Calculated properties

LiInNpCl6 in P-31c; r2SCAN+rVV10; conventional cell volume (Z = 2) 521.1 Å³; volume per atom 28.95 Å³
MgAs₂P₂ in P2₁/c, monoclinic; BEEF-vdW; conventional cell volume (Z = 2) 222.8 Å³